DFT (LDA) run on trigonal Mg3Cd2HgTe6 (P3m1) finished: unit cell volume = 401.0 Å³, number of atoms in the cell = 12
r²SCAN+rVV10 run on orthorhombic BaSrMgAsP (Cmc21) finished: unit-cell volume = 584.4 Å³, number of atoms in the cell = 20
DFT-PBEsol run on hexagonal LaThRu6B4 (P6/mmm) finished: unit cell volume (12 atoms) = 159.1 Å³, volume per atom = 13.26 Å³
DFT-PBEsol run on tetragonal Li2CdSrH6 (P4/mmm) finished: unit cell volume = 95.01 Å³, number of formula units Z = 1, volume per atom = 9.501 Å³
DFT (r2SCAN) run on monoclinic Ag5Sn (C2) finished: cell volume = 218.9 Å³, number of formula units Z = 2
DFT (r2SCAN) run on Cs2WO4 (C2/m) finished: unit cell volume = 654.6 Å³, number of formula units Z = 4
PBE+D3(BJ) run on monoclinic Se (C2/m) finished: cell volume = 132.4 Å³, number of atoms in the cell = 6
HISS+SOC run on rhombohedral Y4PdAu2Zn (R-3m) finished: cell volume V (hexagonal axes, Z = 3) = 544.3 Å³
MACE-MPA-0 (machine-learned potential) run on Sr2PtO2S2 (Imm2) finished: volume of the unit cell = 276.9 Å³, number of formula units Z = 2
DFT (r2SCAN) run on rhombohedral RbSiF5 (R32) finished: cell volume (hexagonal axes) = 350.9 Å³, number of formula units Z = 3, volume per atom = 16.71 Å³
MACE-MPA-0 (machine-learned potential) run on orthorhombic ordered Sc0.6Al0.4N (Immm) finished: volume of the unit cell (20 atoms) = 207.0 Å³
r²SCAN-L run on tetragonal LaSc2O4I (P4/mmm) finished: conventional cell volume (Z = 1) = 137.2 Å³
DFT (r2SCAN) run on C15 TaV2 (Fd-3m) finished: unit cell volume = 358.0 Å³, number of atoms in the cell = 24
r²SCAN+U run on Ni29Ir2O32 (R-3m) finished: unit-cell volume (hexagonal axes, 189 atoms) = 1775 Å³, volume per atom = 9.390 Å³
DFT-PBEsol run on cubic BaPbSO6 (F-43m) finished: unit-cell volume = 547.9 Å³, number of atoms in the cell = 36
DFT (LDA) run on Po3Bi2 (R-3m) finished: unit cell volume (hexagonal axes) = 528.3 Å³, number of atoms in the cell = 15
PBE+D3(BJ) run on trigonal AlBAs2 (P-3m1) finished: unit cell volume = 139.6 Å³, number of formula units Z = 2
PET-OMat-S (machine-learned potential) run on orthorhombic Ag3CuNi2Sn2 (Amm2) finished: cell volume (Z = 2) = 261.7 Å³
DFT-PBEsol run on triclinic ordered Ag2PbSTe1.5Se0.5 (P1) finished: cell volume = 351.8 Å³, number of atoms in the cell = 12, volume per atom = 29.32 Å³
DFT (r2SCAN) run on monoclinic Ni5Pd7 (C2/m) finished: cell volume (24 atoms) = 321.8 Å³
DFT (r2SCAN) run on hexagonal BaInGe (P63/mmc) finished: unit cell volume (12 atoms) = 378.6 Å³, volume per atom = 31.55 Å³
r²SCAN+rVV10 run on rhombohedral AsSb2Te4 (R-3m) finished: unit cell volume (hexagonal axes) = 636.2 Å³, number of formula units Z = 3
DFT (r2SCAN) run on orthorhombic RuOF2 (Cmmm) finished: unit cell volume (32 atoms) = 499.5 Å³, volume per atom = 15.61 Å³
PET-OMat-S (machine-learned potential) run on tetragonal Ti2Si3 (P-4c2) finished: unit cell volume (Z = 4) = 335.0 Å³, volume per atom = 16.75 Å³
DFT-PBEsol run on FeCoMn (Pnma) finished: unit-cell volume = 119.3 Å³, number of atoms in the cell = 12
DFT (r2SCAN) run on orthorhombic AlSiCN (Pmc21) finished: unit-cell volume (Z = 2) = 83.12 Å³, volume per atom = 10.39 Å³
r²SCAN+rVV10 run on B2 IrAl (Pm-3m) finished: cell volume V (Z = 1) = 26.64 Å³
LAK run on orthorhombic NbTiSi4 (Amm2) finished: unit cell volume = 176.7 Å³, number of atoms in the cell = 12, volume per atom = 14.72 Å³
PET-OMat-S (machine-learned potential) run on tetragonal Ti3W2Rh (P4/mmm) finished: unit cell volume (Z = 1) = 93.98 Å³
PET-OMAD-S (machine-learned potential) run on Pb2ZrSnO6 (Imm2) finished: unit cell volume = 282.2 Å³, number of formula units Z = 2, volume per atom = 14.11 Å³
DFT (r2SCAN) run on Co2AsTe (P-6m2) finished: conventional cell volume (4 atoms) = 66.20 Å³
PET-OMat-S (machine-learned potential) run on VW2Ge3Si3 (I4mm) finished: unit cell volume = 257.3 Å³, number of atoms in the cell = 18, volume per atom = 14.29 Å³